We ran DFT (r2SCAN) on NiSrOS (P4/nmm) and found that its stiffness matrix element C11 is 142 GPa, its stiffness matrix element C12 is 129 GPa, its stiffness matrix element C13 is 17.6 GPa, its stiffness matrix element C33 is 125 GPa, its stiffness matrix element C44 is 10.7 GPa and its stiffness matrix element C66 is 99.9 GPa.
We ran DFT (r2SCAN) on In2ZrSc9 (P4/mmm) and found that its stiffness matrix element C11 is 93.0 GPa, its stiffness matrix element C12 is 42.3 GPa, its stiffness matrix element C13 is 54.7 GPa, its stiffness matrix element C33 is 89.4 GPa, its stiffness matrix element C44 is 55.4 GPa and its stiffness matrix element C66 is 50.9 GPa.
When V2O5 (vanadium pentoxide) (C2/m) is calculated with r2SCAN+rVV10, the stiffness matrix element C46 is -0.3 GPa.
When Sn2FeMgO6 (P1) is calculated with r2SCAN+U, the stiffness matrix element C44 is 41.8 GPa, the stiffness matrix element C55 is 62.9 GPa, the stiffness matrix element C66 is 82.6 GPa, the stiffness matrix element C14 is 0.9 GPa, the stiffness matrix element C15 is 0.1 GPa and the stiffness matrix element C16 is 1.8 GPa.
We ran DFT (r2SCAN) on GdRu2Al10 (Cmcm) and found that its stiffness matrix element C11 is 239 GPa, its stiffness matrix element C12 is 59.7 GPa, its stiffness matrix element C13 is 66.0 GPa, its stiffness matrix element C22 is 267 GPa, its stiffness matrix element C23 is 60.6 GPa and its stiffness matrix element C33 is 229 GPa.
We ran r2SCAN+U+rVV10 on VSe2F5 (P-1) and found that its stiffness matrix element C24 is 11.4 GPa, its stiffness matrix element C25 is 0.0 GPa, its stiffness matrix element C26 is -0.6 GPa, its stiffness matrix element C34 is 1.3 GPa, its stiffness matrix element C35 is -0.1 GPa and its stiffness matrix element C36 is -0.2 GPa.
When Sr2AuIn (P4/mmm) is calculated with DFT (r2SCAN), the stiffness matrix element C11 is 57.7 GPa, the stiffness matrix element C12 is 21.1 GPa, the stiffness matrix element C13 is 29.8 GPa, the stiffness matrix element C33 is 50.1 GPa, the stiffness matrix element C44 is 24.0 GPa and the stiffness matrix element C66 is 22.6 GPa.
We ran DFT (r2SCAN) on Ag3AsO4 (silver arsenate) (R3c) and found that its stiffness matrix element C11 is 90.1 GPa, its stiffness matrix element C12 is 66.3 GPa, its stiffness matrix element C13 is 74.9 GPa, its stiffness matrix element C33 is 92.9 GPa, its stiffness matrix element C44 is 17.1 GPa and its stiffness matrix element C14 is 3.3 GPa.
When Ti2CrPt (P4/mmm) is calculated with DFT (r2SCAN), the stiffness matrix element C11 is 247 GPa, the stiffness matrix element C12 is 134 GPa, the stiffness matrix element C13 is 119 GPa, the stiffness matrix element C33 is 299 GPa, the stiffness matrix element C44 is 75.2 GPa and the stiffness matrix element C66 is 82.1 GPa.
We ran r2SCAN+rVV10 on AgSbSe2 (C2/c) and found that its stiffness matrix element C46 is -7.8 GPa.
We ran r2SCAN+U on MoSrAsO6 (P312) and found that its stiffness matrix element C11 is 255 GPa, its stiffness matrix element C12 is 138 GPa, its stiffness matrix element C13 is 51.6 GPa, its stiffness matrix element C33 is 113 GPa, its stiffness matrix element C44 is 37.2 GPa and its stiffness matrix element C15 is 19.6 GPa.
When CaAsP (C2) is calculated with DFT (r2SCAN), the stiffness matrix element C11 is 128 GPa, the stiffness matrix element C12 is 32.1 GPa, the stiffness matrix element C13 is 25.7 GPa, the stiffness matrix element C22 is 84.9 GPa, the stiffness matrix element C23 is 18.4 GPa and the stiffness matrix element C33 is 68.3 GPa.
We ran r2SCAN+rVV10 on C6H4BrCu2N5 (Cc) and found that its stiffness matrix element C11 is 202 GPa, its stiffness matrix element C12 is 22.0 GPa, its stiffness matrix element C13 is 23.3 GPa, its stiffness matrix element C22 is 24.2 GPa, its stiffness matrix element C23 is 11.8 GPa and its stiffness matrix element C33 is 83.9 GPa.
When ZnP2 (zinc diphosphide) (Pna2_1) is calculated with DFT (r2SCAN), the stiffness matrix element C11 is 136 GPa, the stiffness matrix element C12 is 48.8 GPa, the stiffness matrix element C13 is 48.8 GPa, the stiffness matrix element C22 is 129 GPa, the stiffness matrix element C23 is 55.5 GPa and the stiffness matrix element C33 is 124 GPa.
When CuK3O2 (P4_12_12) is calculated with DFT (r2SCAN), the stiffness matrix element C11 is 63.4 GPa, the stiffness matrix element C12 is 23.8 GPa, the stiffness matrix element C13 is 21.1 GPa, the stiffness matrix element C33 is 45.3 GPa, the stiffness matrix element C44 is 14.1 GPa and the stiffness matrix element C66 is 14.3 GPa.
We ran DFT (r2SCAN) on GaZnMg2 (P4/mmm) and found that its stiffness matrix element C11 is 58.5 GPa, its stiffness matrix element C12 is 56.4 GPa, its stiffness matrix element C13 is 49.5 GPa, its stiffness matrix element C33 is 69.7 GPa, its stiffness matrix element C44 is 35.7 GPa and its stiffness matrix element C66 is 34.5 GPa.
We ran DFT (r2SCAN) on La (lanthanum) (P6/mmm) and found that its stiffness matrix element C11 is 38.9 GPa, its stiffness matrix element C12 is 29.9 GPa, its stiffness matrix element C13 is 13.1 GPa, its stiffness matrix element C33 is 46.2 GPa and its stiffness matrix element C44 is 7.5 GPa.
When AgSr2O3 (Immm) is calculated with DFT (r2SCAN), the stiffness matrix element C11 is 137 GPa, the stiffness matrix element C12 is 29.8 GPa, the stiffness matrix element C13 is 44.0 GPa, the stiffness matrix element C22 is 230 GPa, the stiffness matrix element C23 is 94.5 GPa and the stiffness matrix element C33 is 229 GPa.
When PdZn7 (Fm-3m) is calculated with DFT (r2SCAN), the stiffness matrix element C11 is 141 GPa, the stiffness matrix element C12 is 99.5 GPa and the stiffness matrix element C44 is 59.3 GPa.
We ran r2SCAN+rVV10 on SrPdSb (P-6m2) and found that its stiffness matrix element C11 is 126 GPa, its stiffness matrix element C12 is 77.7 GPa, its stiffness matrix element C13 is 38.4 GPa, its stiffness matrix element C33 is 57.5 GPa and its stiffness matrix element C44 is 27.0 GPa.
When CuAgSbS4 (Imma) is calculated with DFT (r2SCAN), the stiffness matrix element C44 is 30.4 GPa, the stiffness matrix element C55 is 22.6 GPa and the stiffness matrix element C66 is 11.6 GPa.
When Mg2Zr4CN (P-3m1) is calculated with DFT (r2SCAN), the stiffness matrix element C11 is 225 GPa, the stiffness matrix element C12 is 68.5 GPa, the stiffness matrix element C13 is 37.1 GPa, the stiffness matrix element C33 is 177 GPa, the stiffness matrix element C44 is 29.7 GPa and the stiffness matrix element C14 is 4.7 GPa.
When AlIn3Pd4 (P4/mmm) is calculated with DFT (r2SCAN), the stiffness matrix element C11 is 177 GPa, the stiffness matrix element C12 is 121 GPa, the stiffness matrix element C13 is 125 GPa, the stiffness matrix element C33 is 165 GPa, the stiffness matrix element C44 is 62.0 GPa and the stiffness matrix element C66 is 56.5 GPa.
We ran DFT (r2SCAN) on bixbyite lutetium oxide and found that its stiffness matrix element C11 is 248 GPa, its stiffness matrix element C12 is 121 GPa and its stiffness matrix element C44 is 83.4 GPa.
We ran r2SCAN+rVV10 on C11H16NO5P (P2_1) and found that its stiffness matrix element C46 is 0.9 GPa.
When IrMgLa3 (P-1) is calculated with DFT (r2SCAN), the stiffness matrix element C45 is -5.2 GPa, the stiffness matrix element C46 is 1.9 GPa and the stiffness matrix element C56 is -2.6 GPa.
We ran DFT (r2SCAN) on IrRu2Y3 (P4/mmm) and found that its stiffness matrix element C11 is 211 GPa, its stiffness matrix element C12 is 86.2 GPa, its stiffness matrix element C13 is 81.0 GPa, its stiffness matrix element C33 is 221 GPa, its stiffness matrix element C44 is 46.7 GPa and its stiffness matrix element C66 is 47.7 GPa.
We ran DFT (r2SCAN) on Ga4MgSr (P6/mmm) and found that its stiffness matrix element C11 is 79.5 GPa, its stiffness matrix element C12 is 28.9 GPa, its stiffness matrix element C13 is 47.6 GPa, its stiffness matrix element C33 is 50.1 GPa and its stiffness matrix element C44 is 29.0 GPa.
We ran DFT (r2SCAN) on SrCu6Al (Immm) and found that its stiffness matrix element C44 is 47.6 GPa, its stiffness matrix element C55 is 34.2 GPa and its stiffness matrix element C66 is 28.3 GPa.
When Cu2Mg3 (P4/mbm) is calculated with DFT (r2SCAN), the stiffness matrix element C11 is 111 GPa, the stiffness matrix element C12 is 40.0 GPa, the stiffness matrix element C13 is 51.0 GPa, the stiffness matrix element C33 is 79.4 GPa, the stiffness matrix element C44 is 58.0 GPa and the stiffness matrix element C66 is 38.9 GPa.
We ran r2SCAN+U on K2NiF4-type CoLaSrO4 (I4mm) and found that its stiffness matrix element C11 is 325 GPa, its stiffness matrix element C12 is 63.4 GPa, its stiffness matrix element C13 is 97.0 GPa, its stiffness matrix element C33 is 293 GPa, its stiffness matrix element C44 is 79.9 GPa and its stiffness matrix element C66 is 84.0 GPa.
When Al3Co (Cmcm) is calculated with DFT (r2SCAN), the stiffness matrix element C11 is 160 GPa, the stiffness matrix element C12 is 90.0 GPa, the stiffness matrix element C13 is 76.8 GPa, the stiffness matrix element C22 is 285 GPa, the stiffness matrix element C23 is 80.7 GPa and the stiffness matrix element C33 is 234 GPa.